Task: estimate the DFT (r2SCAN) result for the (11-22) face of Hf<sub>5</sub>Al<sub>3</sub>N (space group P6<sub>3</sub>/mcm).
Answer: workfunction 3.76 eV

Q: What does DFT (r2SCAN) give for the (0001) face of hexagonal erbium disilicide (top layer half a plane of Si, then Er)?
A: The workfunction is 4.82 eV.

Task: estimate the DFT (r2SCAN) result for the (110) face of Cu3Au-type Pt<sub>3</sub>Zn (top layer half a plane of PtZn, then 2 Pt).
Answer: workfunction 5.12 eV

Q: What does DFT (r2SCAN) give for the (110) face of BiRuO<sub>4</sub> (space group C2/c) (top layer O, then Bi)?
A: The workfunction is 5.11 eV.